DFT results

Crystal, Space group, Case, Method, Result, lab value
cubic AlP, -, ε_biax = +2.4% in the (001) plane, PBEsol on HSE06 bands+SOC, orientation-averaged electron mobility at 300 K 572.1 cm²/Vs; directionally averaged electron mobility in the plane of the applied strain at T = 300 K 721.2 cm²/Vs; out-of-plane component of the electron mobility μ_n under in-plane strain (300 K) 274.0 cm²/Vs; μ_p at 300 K (isotropic average) 270.7 cm²/Vs; hole mobility at 300 K averaged over directions in the strained plane 223.4 cm²/Vs; hole drift mobility perpendicular to the plane of strain (T = 300 K) 365.2 cm²/Vs, "unstrained AlP (zincblende, F-43m): electron mobility 80 cm²/(V s) (300 K, high purity)"
AlBAs2, #160, ε_biax = +0.8% in the (0001) plane, PBEsol on HSE06 bands+SOC, orientation-averaged electron mobility at 300 K 359.1 cm²/Vs; directionally averaged electron mobility in the plane of the applied strain at T = 300 K 349.0 cm²/Vs; out-of-plane component of the electron mobility μ_n under in-plane strain (300 K) 379.4 cm²/Vs; μ_p at 300 K (isotropic average) 596.7 cm²/Vs; hole mobility at 300 K averaged over directions in the strained plane 796.7 cm²/Vs; hole drift mobility perpendicular to the plane of strain (T = 300 K) 196.7 cm²/Vs, -
AlBP2, #156, +3% uniaxial deformation along [1-100], PBEsol on HSE06 bands+SOC, "orientation-averaged electron mobility at 300 K 584.2 cm²/Vs; electron mobility along the stress direction at 300 K 659.6 cm²/Vs; average electron mobility perpendicular to the stress at 300 K 546.5 cm²/Vs; μ_p at 300 K (isotropic average) 363.5 cm²/Vs; μ_p (∥ stress, 300 K) 183.3 cm²/Vs; mean hole mobility transverse to the applied stress at 300 K 453.6 cm²/Vs", -
MgZnO2, #115, -, PBEsol on HSE06 bands+SOC, "orientation-averaged electron mobility at 300 K 190.6 cm²/Vs; μ_e,ab (300 K) 190.5 cm²/Vs; c-axis component of the electron mobility tensor at 300 K 190.7 cm²/Vs; directionally averaged electron mobility in the plane of the applied strain at T = 300 K 190.6 cm²/Vs; out-of-plane component of the electron mobility μ_n under in-plane strain (300 K) 190.5 cm²/Vs", -
zinc-blende ZnSe, F-43m, -, PBEsol on HSE06 bands+SOC, orientation-averaged electron mobility at 300 K 802.6 cm²/Vs; directionally averaged electron mobility in the plane of the applied strain at T = 300 K 802.6 cm²/Vs; out-of-plane component of the electron mobility μ_n under in-plane strain (300 K) 802.6 cm²/Vs; μ_p at 300 K (isotropic average) 76.97 cm²/Vs; hole mobility at 300 K averaged over directions in the strained plane 76.97 cm²/Vs; hole drift mobility perpendicular to the plane of strain (T = 300 K) 76.97 cm²/Vs, "electron mobility 530 cm²/(V s) (300 K, undoped), hole mobility 28 cm²/(V s) (300 K, undoped)"
AlBNP, #156, -0.5% uniaxial deformation along [1-100], PBEsol on HSE06 bands+SOC, "orientation-averaged electron mobility at 300 K 353.4 cm²/Vs; electron mobility along the stress direction at 300 K 290.6 cm²/Vs; average electron mobility perpendicular to the stress at 300 K 384.8 cm²/Vs; μ_p at 300 K (isotropic average) 222.3 cm²/Vs; μ_p (∥ stress, 300 K) 402.9 cm²/Vs; mean hole mobility transverse to the applied stress at 300 K 132.0 cm²/Vs", -
rock salt SrTe, #225, ε_biax = -1.2% in the (110) plane, PBEsol on HSE06 bands+SOC, orientation-averaged electron mobility at 300 K 76.11 cm²/Vs; directionally averaged electron mobility in the plane of the applied strain at T = 300 K 76.08 cm²/Vs; out-of-plane component of the electron mobility μ_n under in-plane strain (300 K) 76.16 cm²/Vs; μ_p at 300 K (isotropic average) 62.72 cm²/Vs; hole mobility at 300 K averaged over directions in the strained plane 68.30 cm²/Vs; hole drift mobility perpendicular to the plane of strain (T = 300 K) 51.55 cm²/Vs, -
MgGeN2, #156, -, PBEsol on HSE06 bands+SOC, "orientation-averaged electron mobility at 300 K 579.0 cm²/Vs; μ_e,ab (300 K) 628.9 cm²/Vs; c-axis component of the electron mobility tensor at 300 K 479.3 cm²/Vs; directionally averaged electron mobility in the plane of the applied strain at T = 300 K 628.9 cm²/Vs; out-of-plane component of the electron mobility μ_n under in-plane strain (300 K) 479.3 cm²/Vs", -
Zn2SSe, #156, ε_biax = +0.8% in the (0001) plane, PBEsol on HSE06 bands+SOC, orientation-averaged electron mobility at 300 K 473.9 cm²/Vs; directionally averaged electron mobility in the plane of the applied strain at T = 300 K 471.6 cm²/Vs; out-of-plane component of the electron mobility μ_n under in-plane strain (300 K) 478.6 cm²/Vs; μ_p at 300 K (isotropic average) 70.02 cm²/Vs; hole mobility at 300 K averaged over directions in the strained plane 91.80 cm²/Vs; hole drift mobility perpendicular to the plane of strain (T = 300 K) 26.45 cm²/Vs, -
Al2PAs, #156, ε_biax = +2.4% in the (0001) plane, PBEsol on HSE06 bands+SOC, orientation-averaged electron mobility at 300 K 339.5 cm²/Vs; directionally averaged electron mobility in the plane of the applied strain at T = 300 K 449.5 cm²/Vs; out-of-plane component of the electron mobility μ_n under in-plane strain (300 K) 119.6 cm²/Vs; μ_p at 300 K (isotropic average) 134.5 cm²/Vs; hole mobility at 300 K averaged over directions in the strained plane 133.7 cm²/Vs; hole drift mobility perpendicular to the plane of strain (T = 300 K) 136.3 cm²/Vs, -
BeZnSe2, #160, ε_biax = +1.5% in the (0001) plane, PBEsol on HSE06 bands+SOC, orientation-averaged electron mobility at 300 K 187.5 cm²/Vs; directionally averaged electron mobility in the plane of the applied strain at T = 300 K 183.3 cm²/Vs; out-of-plane component of the electron mobility μ_n under in-plane strain (300 K) 195.9 cm²/Vs; μ_p at 300 K (isotropic average) 109.3 cm²/Vs; hole mobility at 300 K averaged over directions in the strained plane 136.1 cm²/Vs; hole drift mobility perpendicular to the plane of strain (T = 300 K) 55.69 cm²/Vs, -
GaAs, -, ε_biax = -1% in the (001) plane, PBEsol on HSE06 bands+SOC, orientation-averaged electron mobility at 300 K 8863 cm²/Vs; directionally averaged electron mobility in the plane of the applied strain at T = 300 K 8941 cm²/Vs; out-of-plane component of the electron mobility μ_n under in-plane strain (300 K) 8708 cm²/Vs; μ_p at 300 K (isotropic average) 572.8 cm²/Vs; hole mobility at 300 K averaged over directions in the strained plane 641.4 cm²/Vs; hole drift mobility perpendicular to the plane of strain (T = 300 K) 435.8 cm²/Vs, "unstrained GaAs (F-43m): hole mobility 400 cm²/(V s) (low field); unstrained GaAs (ZnS type, F-43m): electron mobility 8500 cm²/(V s)"
2H-SiC, P63mc, -0.5% biaxial strain in the (10-10) plane, PBEsol on HSE06 bands+SOC, orientation-averaged electron mobility at 300 K 1589 cm²/Vs; directionally averaged electron mobility in the plane of the applied strain at T = 300 K 1719 cm²/Vs; out-of-plane component of the electron mobility μ_n under in-plane strain (300 K) 1330 cm²/Vs; μ_p at 300 K (isotropic average) 195.1 cm²/Vs; hole mobility at 300 K averaged over directions in the strained plane 237.3 cm²/Vs; hole drift mobility perpendicular to the plane of strain (T = 300 K) 110.6 cm²/Vs, "unstrained SiC (6H, P63mc): hole mobility 40 cm²/(V s) (300 K, drift mobility); unstrained SiC (α, P63mc): electron mobility 400 cm²/(V s) (hexagonal, polytype uncertain)"
HfSiC2, #115, ε_biax = +2% in the (001) plane, PBEsol on HSE06 bands+SOC, orientation-averaged electron mobility at 300 K 517.9 cm²/Vs; directionally averaged electron mobility in the plane of the applied strain at T = 300 K 661.6 cm²/Vs; out-of-plane component of the electron mobility μ_n under in-plane strain (300 K) 230.6 cm²/Vs; μ_p at 300 K (isotropic average) 251.8 cm²/Vs; hole mobility at 300 K averaged over directions in the strained plane 165.1 cm²/Vs; hole drift mobility perpendicular to the plane of strain (T = 300 K) 425.1 cm²/Vs, -
BeZnSeTe, #156, ε_biax = -0.5% in the (0001) plane, PBEsol on HSE06 bands+SOC, orientation-averaged electron mobility at 300 K 821.5 cm²/Vs; directionally averaged electron mobility in the plane of the applied strain at T = 300 K 802.4 cm²/Vs; out-of-plane component of the electron mobility μ_n under in-plane strain (300 K) 859.5 cm²/Vs; μ_p at 300 K (isotropic average) 225.4 cm²/Vs; hole mobility at 300 K averaged over directions in the strained plane 291.1 cm²/Vs; hole drift mobility perpendicular to the plane of strain (T = 300 K) 93.80 cm²/Vs, -
sphalerite (ZnS), -, strained +6.75% in shear between [001] and [110], PBEsol on HSE06 bands+SOC, orientation-averaged electron mobility at 300 K 445.3 cm²/Vs; μ_p at 300 K (isotropic average) 76.33 cm²/Vs, "ZnS (cubic, -43m, F-43m): electron mobility 165 cm²/(V s) (300 K, undoped); unstrained ZnS (β, zincblende, F-43m): hole mobility 10 cm²/(V s)"
zinc-blende BeS, F-43m, -, PBEsol on HSE06 bands+SOC, "orientation-averaged electron mobility at 300 K 574.2 cm²/Vs; electron mobility along the stress direction at 300 K 574.2 cm²/Vs; average electron mobility perpendicular to the stress at 300 K 574.2 cm²/Vs; μ_p at 300 K (isotropic average) 155.1 cm²/Vs; μ_p (∥ stress, 300 K) 155.1 cm²/Vs; mean hole mobility transverse to the applied stress at 300 K 155.1 cm²/Vs", -
AlAs, -, -3% uniaxial deformation along [110], PBEsol on HSE06 bands+SOC, "orientation-averaged electron mobility at 300 K 526.0 cm²/Vs; electron mobility along the stress direction at 300 K 455.4 cm²/Vs; average electron mobility perpendicular to the stress at 300 K 561.3 cm²/Vs; μ_p at 300 K (isotropic average) 358.3 cm²/Vs; μ_p (∥ stress, 300 K) 763.4 cm²/Vs; mean hole mobility transverse to the applied stress at 300 K 155.7 cm²/Vs", "unstrained AlAs (F-43m): hole mobility 100 cm²/(V s) (300 K); unstrained AlAs (cubic, F-43m): electron mobility 180 cm²/(V s) (300 K)"
GaAl2N3, #156, -, PBEsol on HSE06 bands+SOC, "orientation-averaged electron mobility at 300 K 477.7 cm²/Vs; μ_e,ab (300 K) 475.4 cm²/Vs; c-axis component of the electron mobility tensor at 300 K 482.2 cm²/Vs; directionally averaged electron mobility in the plane of the applied strain at T = 300 K 475.4 cm²/Vs; out-of-plane component of the electron mobility μ_n under in-plane strain (300 K) 482.2 cm²/Vs; μ_p at 300 K (isotropic average) 31.55 cm²/Vs", -
rock-salt SrSe, Fm-3m, +1.5% uniaxial strain along [001], PBEsol on HSE06 bands+SOC, orientation-averaged electron mobility at 300 K 51.08 cm²/Vs; electron mobility along the stress direction at 300 K 52.21 cm²/Vs; average electron mobility perpendicular to the stress at 300 K 50.51 cm²/Vs, -
GaAlP2, #156, ε_biax = -1% in the (0001) plane, PBEsol on HSE06 bands+SOC, orientation-averaged electron mobility at 300 K 435.4 cm²/Vs; directionally averaged electron mobility in the plane of the applied strain at T = 300 K 407.5 cm²/Vs; out-of-plane component of the electron mobility μ_n under in-plane strain (300 K) 491.1 cm²/Vs; μ_p at 300 K (isotropic average) 184.4 cm²/Vs; hole mobility at 300 K averaged over directions in the strained plane 216.0 cm²/Vs; hole drift mobility perpendicular to the plane of strain (T = 300 K) 121.1 cm²/Vs, -
2H-SnS2, -, under 3 GPa pressure, PBEsol on HSE06 bands+SOC, "orientation-averaged electron mobility at 300 K 138.1 cm²/Vs; μ_e,ab (300 K) 126.9 cm²/Vs; c-axis component of the electron mobility tensor at 300 K 160.6 cm²/Vs; μ_p at 300 K (isotropic average) 40.54 cm²/Vs; in-plane (ab) hole mobility at 300 K 14.44 cm²/Vs; hole mobility along the c axis at 300 K 92.74 cm²/Vs", "SnS2 (P-3m1): electron mobility 46 cm²/(V s) (single crystal, 298 K, n-type, vapor transport, annealed 500 C in <1 atm sulfur), electron mobility 46 cm²/(V s) (single crystal, 298 K, n-type, vapor transport, annealed 500 C in sulfur); SnS2 (P-3m1) at ambient pressure: electron mobility 50 cm²/(V s) (single crystal)"
InAlN2, #160, -, PBEsol on HSE06 bands+SOC, "orientation-averaged electron mobility at 300 K 1191 cm²/Vs; μ_e,ab (300 K) 1112 cm²/Vs; c-axis component of the electron mobility tensor at 300 K 1347 cm²/Vs; directionally averaged electron mobility in the plane of the applied strain at T = 300 K 1112 cm²/Vs; out-of-plane component of the electron mobility μ_n under in-plane strain (300 K) 1347 cm²/Vs; μ_p at 300 K (isotropic average) 49.26 cm²/Vs", -